According to PET-OMAD-S (machine-learned potential), AsBIn₂P₂ (I4̄m2) has a unit-cell volume (12 atoms) of 249.0 Å³ and a volume per atom of 20.75 Å³.
According to r²SCAN, HfLu₂O₅ (Cm) has a conventional cell volume (32 atoms) of 410.9 Å³.
At the PET-OMat-S (machine-learned potential) level, Li₂N₂Ti (P3̄m1) shows a conventional cell volume of 44.94 Å³, a number of formula units Z of 1 and a volume per atom of 8.988 Å³.
According to HSE, AsIn₃Se₄Zn (P1) has a conventional cell volume (Z = 1) of 254.5 Å³.
According to r2SCAN+rVV10, Br₄Fr₃Ra₂Sb (P3̄m1) has a unit cell volume of 480.1 Å³ and a number of formula units Z of 1.
At the GGA-PBEsol level, Cr5Ge (Cmmm) shows a unit cell volume of 138.0 Å³, a number of atoms in the cell of 12 and a volume per atom of 11.50 Å³.
According to r²SCAN, CdNaO₄P (Pnma) has a unit cell volume (28 atoms) of 356.4 Å³ and a volume per atom of 12.73 Å³.
At the HSE06+D3(BJ) level, S₆Sc₃Y (Cm) shows a cell volume V of 426.1 Å³ and a number of formula units Z of 2.